DFT results

ZrSi4GeN8 (I-4) by PBE => cell volume 307.6 Å³, number of atoms in the cell 28
W4Ti (R-3m) by PBE => cell volume (hexagonal axes) 239.2 Å³, number of atoms in the cell 15